Simulation summary

Bi8Ga15IrP8 in C2, #5 by r2SCAN+rVV10 -> net moment 0.00 μB/formula unit
Te7O12F4 in C2 by r2SCAN+rVV10 -> total magnetic moment per formula unit 0.00 μB
Hf4AlN3 in P6_3/mmc, #194 by r²SCAN -> net moment 0.00 μB/formula unit
Ga2Ir3Ca in P6/mmm, #191 by r²SCAN -> net magnetic moment 0.00 μB per formula unit
Mn2HoSi2 in I4/mmm, #139 by PBEsol+SOC (remark: other calculations of this phase find no net moment) -> net moment m per formula unit 7.05 Bohr magnetons
Co2Cs7Cl6F5 in P4/mmm, #123 by r²SCAN -> total magnetic moment 0.00 μB/formula unit
Al4Ni2CoNb in P4/mmm, #123 by LDA (remark: another spin order may be lower) -> total spin moment 0.83 μB per formula unit
Pd4Mg3Sb4 in P-43m, #215 by PBEsol -> total spin moment per formula unit 0.00 μB